{"compound": "Nb2C", "space_group": "P-3m1", "method": "revPBE", "volume of the conventional unit cell [Å³]": 42.83, "number of atoms in the cell": 3}
{"compound": "Fe8Zn5B4", "space_group": "Cmmm", "method": "DFT-PBE", "conventional cell volume (34 atoms) [Å³]": 355.0}
{"compound": "Na5Br2Cl3", "space_group": "R-3m", "method": "DFT-r2SCAN", "cell volume (hexagonal axes) [Å³]": 710.7, "number of formula units Z": 3}
{"compound": "Bi2InS4Cl", "space_group": "C2/m", "method": "vdW-DF3-opt2", "unit cell volume (16 atoms) [Å³]": 371.5}
{"compound": "BeCdSe2", "space_group": "P-4m2", "method": "DFT-r2SCAN", "unit cell volume (Z = 1) [Å³]": 89.90}
{"compound": "cubic AlAs", "method": "MACE-MPA-0 (machine-learned potential)", "unit cell volume (Z = 4) [Å³]": 187.0}
{"compound": "Nb2Co3Al", "space_group": "Cmmm", "method": "DFT-r2SCAN", "volume of the unit cell [Å³]": 157.6, "number of formula units Z": 2}
{"compound": "Rb2YPaSe4", "space_group": "P2/m", "method": "r2SCAN+rVV10", "cell volume V (8 atoms) [Å³]": 244.8}